Within r²SCAN, hexagonal Ta$_2$V$_3$Sn in P6$_3$/mmc, #194 is found to have an interband ε2 (3 eV) of 16 and an interband ε2 (5 eV) of 11. Within SevenNet-0 (machine-learned potential), orthorhombic Ba$_2$Y$_2$AgAuSe$_2$Te$_4$ in Amm2, #38 (remark: without LO-TO splitting) is found to have a highest zone-center phonon of 134 cm-1. Within r2SCAN + SOC, electron transport in trigonal Ba$_5$Ta$_4$O$_{15}$ in P$\bar{3}$m1, #164 is found to have a highest power factor over relaxation time (with a coefficient of at least 100 microvolt per K, 300 K) of 4.3 ×10¹⁰ W/(m K² s). tetragonal PbPoO$_3$ in P4$_1$, #76 (temperature: 300) was studied in Boltzmann equation in PET-MAD, on a structure that the potential relaxed and DFT didn't, where its mean lattice thermal conductivity at 300 K by the Boltzmann equation in a learned potential equals 0.91 W/(m K), its lattice thermal conductivity in its best direction at 300 K by the Boltzmann equation in a learned potential equals 0.99 W/(m K), its lattice thermal conductivity in its worst direction at 300 K by the Boltzmann equation in a learned potential equals 0.88 W/(m K), its ratio of the best direction's lattice thermal conductivity to the worst's at 300 K by the Boltzmann equation in a learned potential equals 1.13, its mean lattice thermal conductivity with one isotope of each element at 300 K by the Boltzmann equation in a learned potential equals 0.91 W/(m K) and its mean width of the phonons, as a share of their frequency, at 300 K by the Boltzmann equation in a learned potential equals 6.45 %.